{"formula": "Rb2AsCl5", "sg": "I4mm", "xc": "hybrid DFT (HSE06)", "computed energy band gap [eV]": 4.11}